Calculations on Ac2FeNpO8 (P-1) with r2SCAN+U yield a calculated band gap Eg of 0.94 eV.
With DD-r2SCANH, we obtain for LN-type zinc tin trioxide (uniaxial ε_[0001] = +2.25%, ε⊥ = 0) a calculated band gap Eg of 3.88 eV. As measured, unstrained ZnSnO3 (R3c) has a band gap of 3.4 eV.